At the r2SCAN meta-GGA level, CaSc2Ni9 (space group R-3m) shows a Ca 3d contribution to N(E_F) in states per eV per Ca atom of 0.21, a Sc 3d contribution to N(E_F) in states per eV per Sc atom of 0.37 and a Ni 3d contribution to N(E_F) in states per eV per Ni atom of 0.69.
According to r2SCAN meta-GGA, Ti8NiPd3 (space group P4/mmm) has a Ti 3d contribution to N(E_F) in states per eV per Ti atom of 0.62, a Ni 3d contribution to N(E_F) in states per eV per Ni atom of 0.40 and a Pd 4d contribution to N(E_F) in states per eV per Pd atom of 0.21.
At the r2SCAN meta-GGA level, Zr3Rh2Au (space group P4/mmm) shows a Zr 4d contribution to N(E_F) in states per eV per Zr atom of 1.11, a Rh 4d contribution to N(E_F) in states per eV per Rh atom of 0.62 and an Au 5d contribution to N(E_F) in states per eV per Au atom of 0.15.
According to r2SCAN meta-GGA, Au4BiSb (space group Amm2) has an Au 5d contribution to N(E_F) in states per eV per Au atom of 0.11, a Bi 6s contribution to N(E_F) in states per eV per Bi atom of 0.022, a Bi 6p contribution to N(E_F) in states per eV per Bi atom of 0.53, a Sb 5s contribution to N(E_F) in states per eV per Sb atom of 0.044 and a Sb 5p contribution to N(E_F) in states per eV per Sb atom of 0.59.
At the r2SCAN+rVV10 level, MnSbSe2 (space group P21/m) shows a Mn 3d contribution to N(E_F) in states per eV per Mn atom of 0.32, a Sb 5s contribution to N(E_F) in states per eV per Sb atom of 0.012, a Sb 5p contribution to N(E_F) in states per eV per Sb atom of 0.13 and a Se 4p contribution to N(E_F) in states per eV per Se atom of 0.37.
At the r2SCAN+rVV10 level, Ba2CuAgN (space group P21/m) shows a Ba 5d contribution to N(E_F) in states per eV per Ba atom of 0.31, a Cu 3d contribution to N(E_F) in states per eV per Cu atom of 0.078, an Ag 4d contribution to N(E_F) in states per eV per Ag atom of 0.017 and a N 2p contribution to N(E_F) in states per eV per N atom of 0.15.
According to r2SCAN meta-GGA, Zr4ZnC2Sb (space group P-6m2) has a Zr 4d contribution to N(E_F) in states per eV per Zr atom of 0.67, a Zn 3d contribution to N(E_F) in states per eV per Zn atom of 0.016, a C 2p contribution to N(E_F) in states per eV per C atom of 0.12, a Sb 5s contribution to N(E_F) in states per eV per Sb atom of 0.027 and a Sb 5p contribution to N(E_F) in states per eV per Sb atom of 0.56.
At the r2SCAN meta-GGA level, TiPdPtCu (space group F-43m) shows a Ti 3d contribution to N(E_F) in states per eV per Ti atom of 1.09, a Pd 4d contribution to N(E_F) in states per eV per Pd atom of 0.30, a Pt 5d contribution to N(E_F) in states per eV per Pt atom of 0.27 and a Cu 3d contribution to N(E_F) in states per eV per Cu atom of 0.092.